Computed values

Co4Ni8CuZn3 [Pm-3m]; r²SCAN; magnetic moment: 10.85 μB per formula unit
MgMnSe2 [P-4m2]; r²SCAN (remark: other calculations of this phase find no net moment); magnetic moment: 5.0 μB per formula unit
rhombohedral LaFeO3 [R-3c]; DFT-LDA (remark: other calculations of this phase find no net moment); magnetic moment: 3.17 μB per formula unit
wüstite (FeO); LAK (remark: other calculations of this phase find no net moment); magnetic moment: 4.00 μB per formula unit
CoPd2Pt2 [I4/mmm]; r²SCAN; magnetic moment: 3.33 μB per formula unit
orthorhombic NiGe [Pnma]; r²SCAN; magnetic moment: 0.00 μB per formula unit
Sc3ThZrCN4 [C2/m]; r²SCAN; magnetic moment: 0.00 μB per formula unit
Pt6Ni5Si [Cmmm]; r²SCAN+rVV10 (remark: another spin order may be lower); magnetic moment: 5.51 μB per formula unit
Ni3Cu2 [R-3m]; HSE (remark: other calculations of this phase find no net moment); magnetic moment: 2.58 μB per formula unit
Sc6HfB8N2Cl [R3m]; r²SCAN; magnetic moment: 0.00 μB per formula unit
Cs6NaSbTe [P-6]; GGA-PBE; magnetic moment: 0.00 μB per formula unit
MnCoPtAl [P4/nmm]; r²SCAN; magnetic moment: 5.01 μB per formula unit